Computed values

## WV2Si6 in C222
mBEEF results
volume of the unit cell: 227.4 Å³
number of atoms in the cell: 18

## As2Te3 in P21/c
r2SCAN+rVV10 results
volume of the conventional unit cell (Z = 4): 616.8 Å³

## TaNb2C3 in P-6m2
PET-OMAD-S (machine-learned potential) results
volume of the unit cell (Z = 1): 67.96 Å³

## In2Sb3GaTe9 in Cm
rev-vdW-DF2 results
unit cell volume (Z = 2): 938.2 Å³
volume per atom: 31.27 Å³

## TaInO2 in P-6m2
PBE results
volume of the conventional unit cell (Z = 1): 57.51 Å³

## Y3IrCu3 in C2/m
r2SCAN results
cell volume V (28 atoms): 568.7 Å³

## FeP3N6 in P43212
r2SCAN+rVV10 results
cell volume V (40 atoms): 475.6 Å³

## Ag6Si in P4/mmm
PBEsol results
unit cell volume: 119.7 Å³
number of atoms in the cell: 7

## Mn4IrGa in Amm2
r2SCAN results
unit cell volume (12 atoms): 168.5 Å³

## Lu3RhNi2 in P4/mmm
r2SCAN results
volume of the conventional unit cell: 107.3 Å³
number of formula units Z: 1
volume per atom: 17.88 Å³

## ordered Hf2.5Zr0.5Rh2 in P4/mmm
PBEsol results
unit-cell volume (10 atoms): 177.0 Å³

## La2Cr3O12 in C222
r2SCAN results
unit cell volume: 629.7 Å³
number of atoms in the cell: 34

## keatite (silicon(IV) oxide)
PET-OMat-S (machine-learned potential) results
unit-cell volume: 523.1 Å³
number of atoms in the cell: 36

## WMoO6 in Pc
r2SCAN results
unit cell volume: 211.2 Å³
number of atoms in the cell: 16

## NaLaSn2O6 in I-42m
WC results
conventional cell volume: 263.8 Å³
number of atoms in the cell: 20

## NiPtAu2 in P-6m2
PBE results
volume of the conventional unit cell (Z = 1): 63.09 Å³
volume per atom: 15.77 Å³